When (Al<sub>2</sub>O<sub>3</sub>)<sub>0.504</sub>(SiO<sub>2</sub>)<sub>0.241</sub>(BaO)<sub>0.18</sub>(SrO)<sub>0.075</sub> glass is calculated with r2SCAN+rVV10 (remark: a learned potential made the glass), the electronic dielectric constant is 2.71 and the static dielectric constant is 8.76. We ran r2SCAN+rVV10 on (HfO<sub>2</sub>)<sub>0.53</sub>(TiO<sub>2</sub>)<sub>0.47</sub> glass (remark: a learned potential made the glass) and found that its electronic dielectric constant is 4.93 and its static dielectric constant is 23.7. When a-In-Hf-Zn-O (cation ratio In:Hf:Zn = 66:28:6) is calculated with r2SCAN+rVV10 (remark: a learned potential made the glass), the electronic dielectric constant is 4.37 and the static dielectric constant is 17.0. We ran r2SCAN+rVV10 on As<sub>23</sub>Se<sub>77</sub> glass (remark: a learned potential made the glass) and found that its electronic dielectric constant is 7.90 and its static dielectric constant is 9.88. We ran r2SCAN+rVV10 on amorphous In61Zn28Sn11 oxide (remark: a learned potential made the glass) and found that its electronic dielectric constant is 4.55 and its static dielectric constant is 16.6. When Ge<sub>33</sub>Te<sub>39</sub>Se<sub>28</sub> glass is calculated with r2SCAN+rVV10 (remark: a learned potential made the glass), the electronic dielectric constant is 11.7 and the static dielectric constant is 19.5. We ran r2SCAN+rVV10 on (In<sub>2</sub>O<sub>3</sub>)<sub>0.75</sub>(Ga<sub>2</sub>O<sub>3</sub>)<sub>0.25</sub> glass (remark: a learned potential made the glass) and found that its electronic dielectric constant is 4.34 and its static dielectric constant is 16.4. When (SiO<sub>2</sub>)<sub>0.565</sub>(SrO)<sub>0.305</sub>(Al<sub>2</sub>O<sub>3</sub>)<sub>0.13</sub> glass is calculated with r2SCAN+rVV10 (remark: a learned potential made the glass), the electronic dielectric constant is 2.54 and the static dielectric constant is 7.53. When amorphous Ge22Sb9Te45Se24 is calculated with r2SCAN+rVV10 (remark: a learned potential made the glass), the electronic dielectric constant is 13.2 and the static dielectric constant is 25.5. When Si<sub>0.62</sub>Sr<sub>0.38</sub>O<sub>0.861</sub>N<sub>0.506</sub> glass is calculated with r2SCAN+rVV10 (remark: a learned potential made the glass), the electronic dielectric constant is 3.17 and the static dielectric constant is 10.8. When (Ga<sub>2</sub>O<sub>3</sub>)<sub>0.615</sub>(In<sub>2</sub>O<sub>3</sub>)<sub>0.165</sub>(ZnO)<sub>0.165</sub>(Al<sub>2</sub>O<sub>3</sub>)<sub>0.055</sub> glass is calculated with r2SCAN+rVV10 (remark: a learned potential made the glass), the electronic dielectric constant is 3.71 and the static dielectric constant is 12.2. We ran r2SCAN+rVV10 on (HfO<sub>2</sub>)<sub>0.617</sub>(Sc<sub>2</sub>O<sub>3</sub>)<sub>0.143</sub>(ZrO<sub>2</sub>)<sub>0.24</sub> glass (remark: a learned potential made the glass) and found that its electronic dielectric constant is 4.48 and its static dielectric constant is 23.0. When Sb<sub>39</sub>Te<sub>61</sub> glass is calculated with r2SCAN+rVV10 (remark: a learned potential made the glass), the electronic dielectric constant is 21.1 and the static dielectric constant is 66.7. We ran r2SCAN+rVV10 on (Al<sub>2</sub>O<sub>3</sub>)<sub>0.306</sub>(ZrO<sub>2</sub>)<sub>0.387</sub>(Ta<sub>2</sub>O<sub>5</sub>)<sub>0.169</sub>(Nb<sub>2</sub>O<sub>5</sub>)<sub>0.137</sub> glass (remark: a learned potential made the glass) and found that its electronic dielectric constant is 4.13 and its static dielectric constant is 17.1. We ran r2SCAN+rVV10 on amorphous Si61La39 oxynitride with 17% N (remark: a learned potential made the glass) and found that its electronic dielectric constant is 3.38 and its static dielectric constant is 12.6. We ran r2SCAN+rVV10 on (In<sub>2</sub>O<sub>3</sub>)<sub>0.538</sub>(HfO<sub>2</sub>)<sub>0.462</sub> glass (remark: a learned potential made the glass) and found that its electronic dielectric constant is 4.37 and its static dielectric constant is 18.7. When amorphous Hf53Ti25Si22 oxide is calculated with r2SCAN+rVV10 (remark: a learned potential made the glass), the electronic dielectric constant is 4.13 and the static dielectric constant is 17.4. We ran r2SCAN+rVV10 on HfO<sub>1.021</sub>N<sub>0.653</sub> glass (remark: a learned potential made the glass) and found that its electronic dielectric constant is 5.69 and its static dielectric constant is 26.0. When (Al<sub>2</sub>O<sub>3</sub>)<sub>0.493</sub>(SiO<sub>2</sub>)<sub>0.507</sub> glass is calculated with r2SCAN+rVV10 (remark: a learned potential made the glass), the electronic dielectric constant is 2.60 and the static dielectric constant is 6.78. We ran r2SCAN+rVV10 on (In<sub>2</sub>O<sub>3</sub>)<sub>0.68</sub>(Ga<sub>2</sub>O<sub>3</sub>)<sub>0.32</sub> glass (remark: a learned potential made the glass) and found that its electronic dielectric constant is 4.26 and its static dielectric constant is 15.8. We ran r2SCAN+rVV10 on (TiO<sub>2</sub>)<sub>0.644</sub>(Ta<sub>2</sub>O<sub>5</sub>)<sub>0.13</sub>(PbO)<sub>0.136</sub>(SiO<sub>2</sub>)<sub>0.09</sub> glass (remark: a learned potential made the glass) and found that its electronic dielectric constant is 4.89 and its static dielectric constant is 25.7. We ran r2SCAN+rVV10 on amorphous Zr66Si15Al10Ti9 oxide (remark: a learned potential made the glass) and found that its electronic dielectric constant is 4.13 and its static dielectric constant is 17.3. We ran r2SCAN+rVV10 on (SnO<sub>2</sub>)<sub>0.683</sub>(Ga<sub>2</sub>O<sub>3</sub>)<sub>0.198</sub>(ZnO)<sub>0.12</sub> glass (remark: a learned potential made the glass) and found that its electronic dielectric constant is 4.13 and its static dielectric constant is 14.2. We ran r2SCAN+rVV10 on (In<sub>2</sub>O<sub>3</sub>)<sub>0.653</sub>(ZnO)<sub>0.182</sub>(ZrO<sub>2</sub>)<sub>0.165</sub> glass (remark: a learned potential made the glass) and found that its electronic dielectric constant is 4.48 and its static dielectric constant is 16.1. We ran r2SCAN+rVV10 on (SnO<sub>2</sub>)<sub>0.649</sub>(In<sub>2</sub>O<sub>3</sub>)<sub>0.203</sub>(Ga<sub>2</sub>O<sub>3</sub>)<sub>0.149</sub> glass (remark: a learned potential made the glass) and found that its electronic dielectric constant is 4.25 and its static dielectric constant is 15.6. We ran r2SCAN+rVV10 on amorphous La51Al34Zr15 oxynitride with 16% N (remark: a learned potential made the glass) and found that its electronic dielectric constant is 4.20 and its static dielectric constant is 19.9. We ran r2SCAN+rVV10 on (Al<sub>2</sub>O<sub>3</sub>)<sub>0.575</sub>(SiO<sub>2</sub>)<sub>0.252</sub>(ZrO<sub>2</sub>)<sub>0.173</sub> glass (remark: a learned potential made the glass) and found that its electronic dielectric constant is 2.89 and its static dielectric constant is 8.65. When As<sub>39</sub>Se<sub>42</sub>S<sub>19</sub> glass is calculated with r2SCAN+rVV10 (remark: a learned potential made the glass), the electronic dielectric constant is 7.59 and the static dielectric constant is 10.7. When Li<sub>20</sub>Ta<sub>20</sub>O<sub>60</sub> glass (at.%) is calculated with r2SCAN+rVV10 (remark: a learned potential made the glass), the electronic dielectric constant is 3.70 and the static dielectric constant is 16.6. When Ge<sub>14</sub>As<sub>20</sub>Se<sub>66</sub> glass is calculated with r2SCAN+rVV10 (remark: a learned potential made the glass), the electronic dielectric constant is 6.97 and the static dielectric constant is 9.88. We ran r2SCAN+rVV10 on Ge<sub>35</sub>Te<sub>46</sub>Se<sub>19</sub> glass (remark: a learned potential made the glass) and found that its electronic dielectric constant is 12.7 and its static dielectric constant is 21.8. When Ge<sub>29</sub>Te<sub>7</sub>S<sub>64</sub> glass is calculated with r2SCAN+rVV10 (remark: a learned potential made the glass), the electronic dielectric constant is 4.69 and the static dielectric constant is 6.71.